crystal & symmetry & theory & result \\
\hline
CsMgInBr$_2$Cl$_4$ & C2 & PET-OMat-S (machine-learned potential) & cell volume 633.9 Å³; number of formula units Z 2; volume per atom 35.21 Å³ \\
Cd$_4$Se$_3$Te & Cm & PBEsol & volume of the conventional unit cell 473.2 Å³; number of formula units Z 2 \\
Pt$_3$Li & Pm-3m & PET-OMAD-S (machine-learned potential) & unit cell volume (4 atoms) 55.92 Å³; volume per atom 13.98 Å³ \\
BiFe$_3$O$_6$ & R-3 & r²SCAN+U+rVV10 & unit cell volume (hexagonal axes, Z = 6) 742.2 Å³ \\